DFT results

hexagonal Ta2N [P-31m], dilute Rh impurity | r²SCAN (remark: it replaces Ta; with a chemical potential of -0.39 eV for the replaced atom) | solution energy referenced to the solute's elemental chemical potential 1.75 eV
L10 CoPt, dilute Ga impurity | r²SCAN (remark: it replaces Co; with a chemical potential of -0.1 eV for the replaced atom) | solution energy referenced to the solute's elemental chemical potential -1.19 eV
SrCuSn2 [Cmcm], dilute Al impurity | r²SCAN (remark: it replaces Sn; with a chemical potential of -0.27 eV for the replaced atom) | solution energy referenced to the solute's elemental chemical potential -0.10 eV
NbGe2 [P6222], dilute C solute on Ge's site | r²SCAN (remark: with a chemical potential of -0.07 eV for the replaced atom) | solution energy referenced to the solute's elemental chemical potential 3.35 eV
WMo [Fd-3m], dilute Sr solute | r²SCAN (remark: it replaces Mo; with a chemical potential of 0.0 eV for the replaced atom) | solution energy referenced to the solute's elemental chemical potential 5.50 eV
L10 FePt [P4/mmm], dilute La solute | r²SCAN (remark: it replaces Fe; with a chemical potential of -0.43 eV for the replaced atom) | solution energy referenced to the solute's elemental chemical potential 0.44 eV
TiCoAs [Pnma], dilute Cu impurity | r²SCAN (remark: it replaces Co; with a chemical potential of -0.17 eV for the replaced atom) | solution energy referenced to the solute's elemental chemical potential 0.70 eV
TaPd [P4/nmm], dilute Ni impurity | r²SCAN (remark: it replaces Pd; with a chemical potential of -0.69 eV for the replaced atom) | solution energy referenced to the solute's elemental chemical potential -0.29 eV
MoB-type WB, dilute Al impurity | r²SCAN (remark: it replaces W; with a chemical potential of -0.41 eV for the replaced atom) | solution energy referenced to the solute's elemental chemical potential 0.43 eV
C54 TiGe2 [Fddd], dilute Al solute | r²SCAN (remark: it replaces Ge; with a chemical potential of 0.0 eV for the replaced atom) | solution energy referenced to the solute's elemental chemical potential -0.10 eV
SrPtGe [P2_13], dilute B replacing Ge | r²SCAN (remark: with a chemical potential of -1.19 eV for the replaced atom) | solution energy referenced to the solute's elemental chemical potential -0.24 eV
Sc3GaN [Pm-3m], dilute Ba impurity | r²SCAN (remark: it replaces Sc; with a chemical potential of -0.72 eV for the replaced atom) | solution energy referenced to the solute's elemental chemical potential 3.03 eV
alpha-Ti, dilute Nb impurity | r²SCAN (remark: it replaces Ti) | solution energy referenced to the solute's elemental chemical potential 0.35 eV | dissolution enthalpy under solute-saturated conditions 0.35 eV | solute relaxation volume 1.2 Å³ per solute atom | vacancy–solute binding energy at the most strongly binding neighbor site 0.11 eV
Ce3In [Pm-3m], dilute Sr impurity | r²SCAN (remark: it replaces Ce; with a chemical potential of -0.15 eV for the replaced atom) | solution energy referenced to the solute's elemental chemical potential 0.62 eV
Hf2Ga [I4/mcm], dilute Mn impurity | r²SCAN (remark: it replaces Ga; with a chemical potential of -1.4 eV for the replaced atom) | solution energy referenced to the solute's elemental chemical potential 0.21 eV
Nb5GaSn2 [I4/mcm], dilute Cu impurity | r²SCAN (remark: it replaces Ga; with a chemical potential of -0.94 eV for the replaced atom) | solution energy referenced to the solute's elemental chemical potential 0.29 eV
hexagonal Ni3In, dilute Al impurity | r²SCAN (remark: it replaces In; with a chemical potential of -0.44 eV for the replaced atom) | solution energy referenced to the solute's elemental chemical potential -1.55 eV
CaAu3Ga [Pa-3], dilute Al impurity | r²SCAN (remark: it replaces Ga; with a chemical potential of -0.59 eV for the replaced atom) | solution energy referenced to the solute's elemental chemical potential -0.85 eV
Hf3Te2 [I4/mmm], dilute V impurity | r2SCAN+rVV10 (remark: it replaces Hf; with a chemical potential of -0.29 eV for the replaced atom) | solution energy referenced to the solute's elemental chemical potential 0.41 eV